Simulation summary

orthorhombic ordered MgS₀.₂₅Se₀.₇₅ (#38), +3.6% biaxial strain in the (001) plane by mTASK => hole effective mass mh* harmonically averaged over directions 0.788 m0